DFT results

## orthorhombic I8 Li1 Na4 V1 in Cmmm
r²SCAN+U+rVV10 results
electrons per atom (filled shells, V 3d): 3.5
band centre from the valence band top (filled shells, V 3d): -1.44 eV
electrons per atom (filled shells, I 5p): 5.6
band centre from the valence band top (filled shells, I 5p): -1.24 eV

## Au2Zn8In in C2/m
r2SCAN results
electrons per atom (filled shells, In 5p): 3.1
band centre from the Fermi level (filled shells, In 5p): -3.60 eV

## NaCoPO4 in Pnma
r²SCAN+U results
electrons per atom (filled shells, Co 3d): 7.2
band centre from the valence band top (filled shells, Co 3d): -2.35 eV
electrons per atom (filled shells, P 3p): 1.1
band centre from the valence band top (filled shells, P 3p): -5.54 eV
electrons per atom (filled shells, O 2p): 5.1
band centre from the valence band top (filled shells, O 2p): -3.29 eV

## tetragonal Hf1 O1 Sc1 Zr2 in P4/mmm
r2SCAN results
electrons per atom (filled shells, Sc 3d): 1.7
band centre from the Fermi level (filled shells, Sc 3d): -1.69 eV
electrons per atom (filled shells, Hf 5d): 3.0
band centre from the Fermi level (filled shells, Hf 5d): -1.12 eV
electrons per atom (filled shells, Zr 4d): 3.0
band centre from the Fermi level (filled shells, Zr 4d): -1.52 eV

## rhombohedral O3 Rb3 Sb1 Se1 in R3c
r²SCAN+rVV10 results
electrons per atom (filled shells, O 2p): 5.1
band centre from the valence band top (filled shells, O 2p): -1.34 eV
electrons per atom (filled shells, Se 4p): 4.9
band centre from the valence band top (filled shells, Se 4p): -0.66 eV

## triclinic C₁₀H₁₈CuN₄O₁₄P₄ in P1̄
r²SCAN+rVV10 results
electrons per atom (filled shells, C 2p): 2.7
band centre from the valence band top (filled shells, C 2p): -5.29 eV
electrons per atom (filled shells, P 3p): 1.3
band centre from the valence band top (filled shells, P 3p): -5.70 eV
electrons per atom (filled shells, O 2p): 5.0
band centre from the valence band top (filled shells, O 2p): -3.51 eV

## Ru2Zn2Ge in P4/mbm
r2SCAN results
electrons per atom (filled shells, Ge 4p): 2.8
band centre from the Fermi level (filled shells, Ge 4p): -3.95 eV

## orthorhombic Au1 Bi1 Mg4 in Pmc2₁
r2SCAN results
electrons per atom (filled shells, Au 5d): 9.8
band centre from the Fermi level (filled shells, Au 5d): -5.39 eV
electrons per atom (filled shells, Bi 6s): 1.9
band centre from the Fermi level (filled shells, Bi 6s): -11.50 eV
electrons per atom (filled shells, Bi 6p): 4.8
band centre from the Fermi level (filled shells, Bi 6p): -3.01 eV